compound & symmetry & system & functional & remark & result \\
\hline
lanthanum diselenide (LaSe2) & #14 & CB electrons & r2SCAN + spin-orbit coupling & The undoped crystal's own electrons and holes change the coefficient by 10 μV/K or more up to 10¹⁸ per cm³ at 600 K and up to 10¹⁹ at 900 K, and the second set's often at heavier doping and lower temperature too. Those values, of which some even have their sign reversed, hang on the gap, and on giving electrons and holes the same relaxation time. r2SCAN usually makes a gap too narrow. HSE06 gives these bands a gap of 0.66 eV & Seebeck coefficient S at T = 900 K and doping concentration 1e+18 cm⁻³ 129 μV K⁻¹; Seebeck coefficient S at T = 900 K and doping concentration 1e+19 cm⁻³ -138 μV K⁻¹; Seebeck coefficient S at T = 900 K and doping concentration 1e+20 cm⁻³ -146 μV K⁻¹ \\
SrCa2Te3 & #164 & hole transport & HSE06 + spin-orbit coupling & - & Seebeck coefficient S at T = 900 K and doping concentration 1e+18 cm⁻³ 592 μV K⁻¹; Seebeck coefficient S at T = 900 K and doping concentration 1e+19 cm⁻³ 395 μV K⁻¹; Seebeck coefficient S at T = 900 K and doping concentration 1e+20 cm⁻³ 205 μV K⁻¹ \\
monoclinic bismuth(III) oxide & - & hole transport & r2SCAN + spin-orbit coupling & - & Seebeck coefficient S at T = 900 K and doping concentration 1e+18 cm⁻³ 762 μV K⁻¹; Seebeck coefficient S at T = 900 K and doping concentration 1e+19 cm⁻³ 564 μV K⁻¹; Seebeck coefficient S at T = 900 K and doping concentration 1e+20 cm⁻³ 367 μV K⁻¹; Seebeck coefficient S at T = 900 K and doping concentration 1e+21 cm⁻³ 185 μV K⁻¹ \\
2H-CuAlO2 & P63/mmc & electrons & r2SCAN + spin-orbit coupling & - & Seebeck coefficient S at T = 900 K and doping concentration 1e+18 cm⁻³ -635 μV K⁻¹; Seebeck coefficient S at T = 900 K and doping concentration 1e+19 cm⁻³ -437 μV K⁻¹; Seebeck coefficient S at T = 900 K and doping concentration 1e+20 cm⁻³ -249 μV K⁻¹; Seebeck coefficient S at T = 900 K and doping concentration 1e+21 cm⁻³ -123 μV K⁻¹ \\
TaSbF10 & #2 & hole transport & HSE06 + spin-orbit coupling & The holes are so heavy that they may hop rather than move in bands, which the calculation assumes & Seebeck coefficient S at T = 900 K and doping concentration 1e+18 cm⁻³ 912 μV K⁻¹; Seebeck coefficient S at T = 900 K and doping concentration 1e+19 cm⁻³ 713 μV K⁻¹; Seebeck coefficient S at T = 900 K and doping concentration 1e+20 cm⁻³ 515 μV K⁻¹; Seebeck coefficient S at T = 900 K and doping concentration 1e+21 cm⁻³ 318 μV K⁻¹ \\
β-silver(I) telluride & - & CB electrons & HSE06 + spin-orbit coupling & - & Seebeck coefficient S at T = 900 K and doping concentration 1e+18 cm⁻³ -17 μV K⁻¹; Seebeck coefficient S at T = 900 K and doping concentration 1e+19 cm⁻³ -39 μV K⁻¹ \\
Na3GaF6 & P21/c & holes & r2SCAN + spin-orbit coupling & The holes are so heavy that they may hop rather than move in bands, which the calculation assumes & Seebeck coefficient S at T = 900 K and doping concentration 1e+18 cm⁻³ 955 μV K⁻¹; Seebeck coefficient S at T = 900 K and doping concentration 1e+19 cm⁻³ 757 μV K⁻¹; Seebeck coefficient S at T = 900 K and doping concentration 1e+20 cm⁻³ 559 μV K⁻¹; Seebeck coefficient S at T = 900 K and doping concentration 1e+21 cm⁻³ 361 μV K⁻¹ \\
Mg2Rh5BeB2 & #127 & hole transport & r2SCAN + spin-orbit coupling & The undoped crystal's own electrons and holes change the coefficient by 10 μV/K or more up to 10²¹ per cm³ at 300 K, up to 10²¹ at 600 K and up to 10²¹ at 900 K, and the second set's often at heavier doping and lower temperature too. Those values hang on the overlap, and on giving electrons and holes the same relaxation time. r2SCAN can close a real gap & Seebeck coefficient S at T = 900 K and doping concentration 1e+18 cm⁻³ 7 μV K⁻¹; Seebeck coefficient S at T = 900 K and doping concentration 1e+19 cm⁻³ 7 μV K⁻¹; Seebeck coefficient S at T = 900 K and doping concentration 1e+20 cm⁻³ 7 μV K⁻¹; Seebeck coefficient S at T = 900 K and doping concentration 1e+21 cm⁻³ 6 μV K⁻¹ \\
Ga3AlN4 & #8 & CB electrons & r2SCAN + spin-orbit coupling & - & Seebeck coefficient S at T = 900 K and doping concentration 1e+18 cm⁻³ -446 μV K⁻¹; Seebeck coefficient S at T = 900 K and doping concentration 1e+19 cm⁻³ -253 μV K⁻¹; Seebeck coefficient S at T = 900 K and doping concentration 1e+20 cm⁻³ -95 μV K⁻¹ \\
AgBi3O2(PO4)2 & #1 & hole transport & HSE06 + spin-orbit coupling & - & Seebeck coefficient S at T = 900 K and doping concentration 1e+18 cm⁻³ 759 μV K⁻¹; Seebeck coefficient S at T = 900 K and doping concentration 1e+19 cm⁻³ 560 μV K⁻¹; Seebeck coefficient S at T = 900 K and doping concentration 1e+20 cm⁻³ 362 μV K⁻¹; Seebeck coefficient S at T = 900 K and doping concentration 1e+21 cm⁻³ 160 μV K⁻¹ \\
SrYCuTe2S & Cmcm & electrons & HSE06 + spin-orbit coupling & - & Seebeck coefficient S at T = 900 K and doping concentration 1e+18 cm⁻³ -530 μV K⁻¹; Seebeck coefficient S at T = 900 K and doping concentration 1e+19 cm⁻³ -340 μV K⁻¹; Seebeck coefficient S at T = 900 K and doping concentration 1e+20 cm⁻³ -159 μV K⁻¹ \\
Ba3LaScS6 & R-3c & electrons & r2SCAN + spin-orbit coupling & - & Seebeck coefficient S at T = 900 K and doping concentration 1e+18 cm⁻³ -722 μV K⁻¹; Seebeck coefficient S at T = 900 K and doping concentration 1e+19 cm⁻³ -524 μV K⁻¹; Seebeck coefficient S at T = 900 K and doping concentration 1e+20 cm⁻³ -324 μV K⁻¹; Seebeck coefficient S at T = 900 K and doping concentration 1e+21 cm⁻³ -110 μV K⁻¹ \\
Ba2CaUO6 & #14 & CB electrons & HSE06 + spin-orbit coupling & The electrons are so heavy that they may hop rather than move in bands, which the calculation assumes & Seebeck coefficient S at T = 900 K and doping concentration 1e+18 cm⁻³ -815 μV K⁻¹; Seebeck coefficient S at T = 900 K and doping concentration 1e+19 cm⁻³ -618 μV K⁻¹; Seebeck coefficient S at T = 900 K and doping concentration 1e+20 cm⁻³ -420 μV K⁻¹; Seebeck coefficient S at T = 900 K and doping concentration 1e+21 cm⁻³ -215 μV K⁻¹ \\